Simulation summary

At the r2SCAN+U level, Mn3Si2O25P6 (R-3c, No. 167) shows a magnetic moment of 0.0 Bohr magnetons per atom.

According to DFT-r2SCAN, VRhPd (Cmcm) has a V_zz(V) of 0.58 ×10²¹ V/m², a η_Q(V) of 0.14, a modulus of the vanadium nuclear quadrupole coupling e²Qq/h of 0.725 MHz, a highest pure quadrupole resonance frequency of vanadium of 0.155 MHz, a V_zz(Rh) of -2.45 ×10²¹ V/m² and a η_Q(Rh) of 0.61.